Calculated properties

| formula | symmetry | method | result |
|---|---|---|---|
| ZnCaBa | P4/nmm | DFT (PBEsol) | unit cell volume (Z = 2) 203.7 Å³ |
| Zn6PtIr | Pmm2 | DFT (r2SCAN) | unit cell volume 111.0 Å³; number of formula units Z 1 |